DFT results

Crystal	Space group	Functional	Result
ScAuAg	P4/nmm	PET-OMat-S (machine-learned potential)	cell volume V 113.3 Å³; number of formula units Z 2; volume per atom 18.89 Å³
NaInS2	R-3m	vdW-DF2	cell volume (hexagonal axes) 280.5 Å³; number of formula units Z 3
SiGe2C	P-4m2	LDA	volume of the conventional unit cell 62.79 Å³; number of atoms in the cell 4; volume per atom 15.70 Å³
Cs3Ag3P2	R-3m	PBEsol	unit cell volume (hexagonal axes, 24 atoms) 727.0 Å³
Sc4AgCu2Zn	R-3m	r2SCAN	conventional cell volume (hexagonal axes) 434.6 Å³; number of formula units Z 3
AgSc4C2I	P2/m	r2SCAN+rVV10	unit cell volume 143.5 Å³; number of atoms in the cell 8
AlBN2	P-4m2	optB88-vdW	unit cell volume 32.71 Å³; number of formula units Z 1
Ga2STe2	I4_1md	MACE-MPA-0 (machine-learned potential)	unit cell volume (Z = 4) 700.4 Å³